Calculations on the O 1s XPS peak of WO<sub>2</sub> (tungsten dioxide) (P4<sub>2</sub>/mnm, no. 136) (reference: IrO2, in space group 136) with r²SCAN yield a core-level binding energy referenced to the Fermi level of 530.85 eV, a core-level ΔE<sub>b</sub> of 0.85 eV, a ΔBE (initial-state contribution) of 0.34 eV and a screening contribution to the core-level shift of 0.51 eV. With r²SCAN, we obtain for the Al 2p XPS peak of Al<sub>10</sub>Mn<sub>3</sub> (P6<sub>3</sub>/mmc, no. 194) (reference: aluminium, in space group 225) a core-level binding energy referenced to the Fermi level of 72.47 eV, a core-level ΔE<sub>b</sub> of -0.23 eV, a ΔBE (initial-state contribution) of -0.40 eV and a screening contribution to the core-level shift of 0.17 eV. Calculations on the N 1s XPS peak of δ-tungsten mononitride (P-6m2, no. 187) (reference: TiN, in space group 225) with r²SCAN yield a core-level binding energy referenced to the Fermi level of 399.07 eV, a core-level ΔE<sub>b</sub> of 1.90 eV, a ΔBE (initial-state contribution) of 2.06 eV and a screening contribution to the core-level shift of -0.17 eV. With HSE06, we obtain for the Co 2p3/2 core level of CoNiSi4 (P4/mmm) (remark: The crystal has few states at the Fermi level, so the lifted electron may raise that level in the supercell, and the energy with it. In r2SCAN such crystals' lines lay up to 0.8 eV above those with the electron taken out) a core-level binding energy referenced to the Fermi level of 777.06 eV. With r²SCAN, we obtain for the Zr 3d XPS peak of Al<sub>3</sub>Zr<sub>3</sub>C<sub>5</sub> (P6<sub>3</sub>/mmc, no. 194) (reference: zirconium, in space group 194) a core-level binding energy referenced to the Fermi level of 179.28 eV, a core-level ΔE<sub>b</sub> of 0.48 eV, a ΔBE (initial-state contribution) of -0.09 eV and a screening contribution to the core-level shift of 0.56 eV. With r²SCAN, we obtain for the Hf 4f core level of Hf5Al3N (P63/mcm) (reference: hafnium, in space group 194) a core-level binding energy referenced to the Fermi level of 14.00 eV, a core-level ΔE<sub>b</sub> of -0.20 eV, a ΔBE (initial-state contribution) of -0.28 eV and a screening contribution to the core-level shift of 0.08 eV. With HSE06, we obtain for the Mg 2p3/2 XPS peak of Mg<sub>2</sub>BaLi<sub>2</sub>Si<sub>2</sub> (R-3m, no. 166) (remark: The crystal has few states at the Fermi level, so the lifted electron may raise that level in the supercell, and the energy with it. In r2SCAN such crystals' lines lay up to 0.8 eV above those with the electron taken out) a core-level binding energy referenced to the Fermi level of 49.88 eV. With r2SCAN+U, we obtain for the Ni 2p3/2 XPS peak of La<sub>4</sub>Ni<sub>3</sub>O<sub>10</sub> (La4310) (I4/mmm, no. 139) a core-level binding energy referenced to the Fermi level of 856.47 eV.